Calculated properties

With r2SCAN+rVV10, we obtain for ZrPbTl2S4 in C2/c a distance to the convex hull of 0.0 meV per atom, an E_coh per atom of 4.32 eV atom⁻¹, a density of 6.83 g/cm³ and a ΔH_f (incl. SOC) of -0.993 eV atom⁻¹. Calculations on Tc4K3O12 in P4/mmm with r2SCAN+rVV10 yield a shear modulus μ of 127 GPa and an E of 319 GPa. With TM, we obtain for a neutral Ba vacancy (next to 3 Se and 4 Te) in BaTeSe in Imm2 (36-atom cell) a DOS within ~0.4 eV of E_F of 0.262 states/eV per atom. With r2SCAN meta-GGA, we obtain for Cu6Ca3Si2 in Im-3m a distance to the convex hull of 23 meV per atom, an E_coh per atom of 3.81 eV atom⁻¹ and a density of 5.08 g/cm³. With r2SCAN+rVV10, we obtain for C12H16Cs2N12O16Zn in C2/m a CBM effective mass of 2.80 m₀. Calculations on Cr3Rh in Pm-3n with r2SCAN+SOC yield a magnetic anisotropy constant K of -2.48 MJ/m³ and a magneto-crystalline anisotropy energy E_MCA of -0.28 meV per magnetic atom. With r2SCAN, from the optical spectrum, we obtain for In3MgBa in I-4m2 a free-carrier plasma frequency ω_p of 3.91 eV. Calculations on BaTm2O4 in Pnma (at 300 K) with r2SCAN meta-GGA yield a κ_L along a of 5.3 W m-1 K-1, a lattice contribution to the b-axis thermal conductivity of 11 W m-1 K-1 and a κ_L along c of 4.7 W m-1 K-1. Calculations on Y2Te5O13 in P-1 with r2SCAN+rVV10 shifted to the HSE06 gap yield a principal index of refraction at λ = 589 nm with vibration direction 40° from c of 2.10, an index of refraction at 15° to the b-axis for a wavelength of 589 nm of 2.13 and a principal refractive index at 589 nm (38° from a) of 2.17. Calculations on Ga3V7H2 in Cmmm with r2SCAN meta-GGA yield an average Bader volume per V atom of 11.5 Å^3, an average Bader volume per Ga atom of 16.8 Å^3 and an average Bader volume per H atom of 4.1 Å^3. With r2SCAN+rVV10 shifted to the HSE06 gap, we obtain for Np2LaNa3Se6 in C2/m a static refractive index n(0) of 2.48, an electronic dielectric constant of 6.17, a n(589 nm) of 2.96, a long-wavelength birefringence of 0.337, a Δn(589 nm) of 0.819 and an energy at which direct absorption first reaches 1 per micrometre of 1.93 eV. Calculations on VPd2Te4 in C2/m with r2SCAN meta-GGA yield a magnitude of the spin contribution to the vanadium magnetic moment in the presence of SOC of 2.05 μ_B.